DFT results

Al3 Ga1 P1 Sb3 in No. 160 / PBEsol+D3(BJ) / unit cell volume (hexagonal axes): 628.1 Å³ / number of formula units Z: 3 / volume per atom: 26.17 Å³